BiGa2RuO8 (space group Cmmm); r²SCAN; field gradient Vzz (Bi) 32.7 ×10²¹ V/m²; field gradient's asymmetry (Bi) 0.69; quadrupole coupling size (Bi) 334 MHz; highest NQR line (Bi) 53.4 MHz; field gradient Vzz (Ga) 3.57 ×10²¹ V/m²; field gradient's asymmetry (Ga) 0.19
SiGe3 covered by a-Si3N4; dielectric-dependent PBE0 (remark: a learned potential made the glass; this method failed its lab check); calculated insulator gap 4.655 eV
DyPS4 (space group I41/acd); r²SCAN (remark: 4f levels left out); energy above hull 0.0 meV/atom; density 3.90 g/cm³
silver niobium sulfide AgNbS3 (space group Cmcm); r²SCAN; states at the Fermi level 0.024 per eV per atom
La6Sb3SeTe2 (space group C2/m); r2SCAN+rVV10; states at the Fermi level 0.41 per eV per atom
ordered GaP0.25As0.5Sb0.25 (space group I-4); PET-OMAD-S (machine-learned potential); lowest optical phonon at the zone centre (negative if imaginary) 74.73 cm⁻¹; mean lattice thermal conductivity at 300 K 19.32 W/(m K); lattice thermal conductivity across the c axis at 300 K 20.20 W/(m K); lattice thermal conductivity along the c axis at 300 K 17.57 W/(m K); mean lattice thermal conductivity at 300 K with a single isotope of each element 19.65 W/(m K)
tantalum niobium phosphide Ta2NbP (space group Cmcm); mBEEF (remark: doubtful: it includes the strain energy of another functional's geometry); formation energy -0.6 eV/atom
Na3S6Sb2Sc (space group C2/m); r²SCAN; distance to the next valence band 0.80 eV